Calculated properties

Q: What does r²SCAN+rVV10 give for 2H-TaS<sub>2</sub>?
A: The unit cell volume is 116.4 Å³, the number of formula units Z is 2 and the volume per atom is 19.39 Å³.

Q: What does r²SCAN+D4 give for AlGeTe (R-3m)?
A: The unit cell volume (hexagonal axes) is 510.3 Å³, the number of formula units Z is 6 and the volume per atom is 28.35 Å³.

Q: What does r²SCAN+rVV10 give for Ba<sub>4</sub>AsNTe (I4mm)?
A: The volume of the unit cell is 480.9 Å³ and the number of formula units Z is 2.

Q: What does MEAM (force field) give for MnFeCo<sub>3</sub>Ni<sub>3</sub> (Cccm)?
A: The conventional cell volume (Z = 4) is 359.9 Å³.

Q: What does r²SCAN give for TlAg<sub>6</sub>Sc<sub>5</sub>(SeO<sub>4</sub>)<sub>12</sub> (C2/m)?
A: The unit cell volume (Z = 2) is 2125 Å³.

Q: What does r²SCAN give for zinc blende CdSe?
A: The unit cell volume (Z = 4) is 230.3 Å³.

Task: estimate the PET-MAD-S 1.6 (machine-learned potential) result for AlPS<sub>2</sub>Se<sub>2</sub> (P1).
Answer: cell volume V 149.5 Å³ and number of formula units Z 1

Q: What does PBEsol give for PtNi4 (I4/m)?
A: The cell volume (10 atoms) is 114.1 Å³ and the volume per atom is 11.41 Å³.

Task: estimate the r²SCAN+rVV10 result for MgMn<sub>4</sub>Sn (F-43m).
Answer: volume of the conventional unit cell 312.3 Å³ and number of atoms in the cell 24

Q: What does PBE give for Sm<sub>3</sub>Bi<sub>2</sub>Te<sub>3</sub> (P6<sub>3</sub>/mcm)?
A: The conventional cell volume is 504.5 Å³ and the number of formula units Z is 2.

Q: What does HSE06 give for KCuSc<sub>2</sub>Te<sub>4</sub> (Cmcm)?
A: The cell volume V is 917.8 Å³, the number of formula units Z is 4 and the volume per atom is 28.68 Å³.

Task: estimate the r²SCAN result for HgPbSSe (P6<sub>3</sub>mc).
Answer: cell volume 257.0 Å³ and number of formula units Z 2